Simulation summary

compound & symmetry & system & theory & frequency below which heat is carried (50%) [cm-1] & frequency below which heat is carried (90%) [cm-1] \\
\hline
PdGeSeS2 & C2/m, #12 & evaluated at temperature T = 300 K & r2SCAN+rVV10 & 64 & 130 \\
SrRhGe3 & I4mm & at 600 K & r2SCAN & 64 & 134 \\
Bi2OS2 & Cmc21, #36 & evaluated at temperature T = 300 K & r2SCAN & 30 & 153 \\
La3Y13O24 & C2, #5 & evaluated at temperature T = 600 K & r2SCAN & 54 & 112 \\
FeIr3 & Pm-3m, #221 & evaluated at temperature T = 600 K & r2SCAN & 74 & 141 \\
MnAlCr4S8 & F-43m, #216 & evaluated at temperature T = 300 K & r2SCAN & 55 & 161 \\
Cu4ZrTe4 & I-42m, #121 & evaluated at temperature T = 300 K & r2SCAN+rVV10 & 33 & 67 \\
thorium dioxide & Fm-3m, #225 & evaluated at temperature T = 600 K & r2SCAN & 101 & 346 \\
Ni2MnGeO6 & R3, #146 & evaluated at temperature T = 300 K & r2SCAN+U & 90 & 216 \\
Ni2NbBO6 & Pnma & at 300 K & r2SCAN+U & 80 & 156 \\
InGaAl2O6 & C2/c, #15 & evaluated at temperature T = 300 K & r2SCAN & 65 & 219 \\
WMoSe2S2 & P3m1, #156 & evaluated at temperature T = 300 K & r2SCAN+rVV10 & 88 & 138 \\
CuPdTeO6 & C2/c, #15 & evaluated at temperature T = 300 K & r2SCAN & 74 & 188 \\
BaRh2Ge4S6 & Pbca & at 300 K & r2SCAN & 43 & 99 \\
LuBiO3 & Pnma, #62 & evaluated at temperature T = 600 K & r2SCAN & 47 & 151 \\
barium dititanate & C2, #5 & evaluated at temperature T = 300 K & r2SCAN & 54 & 307 \\